Simulation summary

A (001) slab of Ir4InSe8 (F-43m, no. 216) (10.6 Å thin film) was studied in PET-MAD-S 1.6 (machine-learned potential), where its surface energy equals 0.44 J/m².
Within r2SCAN+rVV10, a (100) slab of antiperovskite K3AuO (terminated by half a layer of KAu over K2O) is found to have a surface energy of 0.42 J/m².
Within r²SCAN, a (010) slab of OsSi2S2 (P21/c, no. 14) is found to have a surface energy of 1.01 J/m².
A (010) slab of Sb (Cmce, no. 64) was studied in r2SCAN+D4, where its surface energy equals 0.21 J/m².
The (100) surface of Sc2PdAg (P4/mmm) (ending in half a plane of Sc over PdAg) was studied in r²SCAN, where its surface energy equals 1.59 J/m².
Within vdW-DF-C09, a (110) slab of RhPt5Pd4 (P4/mmm, no. 123) (3.9 Å thin film) (remark: doubtful: it includes the strain energy of another functional's geometry) is found to have a surface energy of 2.55 J/m².
Within r²SCAN, the (10-11) surface of ScMn6Sn6 (P6/mmm) is found to have a surface energy of 0.95 J/m².
A (102) slab of CdIn2Se4 (I-42m, no. 121) was studied in r²SCAN, where its surface energy equals 0.46 J/m².